Simulation summary

With PBEsol + spin-orbit coupling, we obtain for C15 CaPt2 a superconducting gap of 0.10 meV, a London penetration depth of 57 nm, a coherence length of 540 nm, a Sommerfeld coefficient with phonon enhancement of 8.3 mJ/(K² mol of formula units), a states of both spins at Fermi level of 0.80 per eV per atom and a plasma energy of 4.2 eV.
With r²SCAN, we obtain for SrCu2Sn2 [C2/m] a superconducting gap of 0.027 meV, a London penetration depth of 47 nm, a coherence length of 4100 nm, a Sommerfeld coefficient with phonon enhancement of 6.1 mJ/(K² mol of formula units), a states of both spins at Fermi level of 0.37 per eV per atom and a plasma energy of 4.9 eV.